Calculated properties

USi3 in Pm-3m was studied in HSEsol, where its conventional cell volume equals 63.52 Å³ and its number of atoms in the cell equals 4. Within DFT (PBEsol), Zr2Co3Ni in R-3m is found to have a conventional cell volume (hexagonal axes, 18 atoms) of 237.3 Å³ and a volume per atom of 13.18 Å³. Within MACE-MPA-0 (machine-learned potential), SnGeO4 in P2/c is found to have a unit cell volume of 130.5 Å³ and a number of formula units Z of 2. Within r2SCAN-L, Al2Zn2Y in I4/mmm is found to have a volume of the unit cell (10 atoms) of 180.2 Å³.